r2SCAN+rVV10 gives B6N6H10 (C2/c) a cell volume per atom of 9.1 A^3/atom.

r2SCAN predicts that the (100) surface of BaAu3Ge (P4/nmm) (ending in half a plane of Au over BaAuGe) has a WF of 3.85 eV.

PET-OMat-S (machine-learned potential) gives nickeline (NiAs) a minimum optical phonon frequency ω_min at the Γ point (imaginary modes negative) of 123.5 cm⁻¹.

r2SCAN+rVV10 predicts that GaPTeS3 (P1, no. 1) has a slope of E_g versus pressure of -152 meV/GPa, a theoretical band gap volume deformation potential of 3.59 eV, a theoretical derivative of the smallest direct gap with respect to ln V of 1.50 eV and a hydrostatic bulk modulus of 23.6 GPa.

AM05 gives Mn2Rh2BiSb (P-4m2, no. 115) a DOS near E_F (about ±0.4 eV) of 0.700 states/eV per atom, a spin polarization near E_F of 6.33 % and a largest atomic spin magnetic moment of 3.702 μB.

OFR2 gives Co6Ni7Cu (P3m1, no. 156) a DOS near E_F (about ±0.4 eV) of 1.046 states/eV per atom, a spin polarization near E_F of -66.11 % and a largest atomic spin magnetic moment of 1.769 μB.

r2SCAN predicts that IrP2 (P2_1/c, no. 14) has a conduction-band Fröhlich electron–phonon coupling constant of 0.280, an electron polaron binding energy E_p of 13 meV, an electron polaron effective mass of 0.88 mₑ, an α_h of 0.213, a binding energy E_pol of a hole polaron of 9.8 meV and a polaron-renormalised hole mass of 0.46 mₑ.

r2SCAN predicts that NiAs-type ScTe has a bulk modulus B of 67 GPa.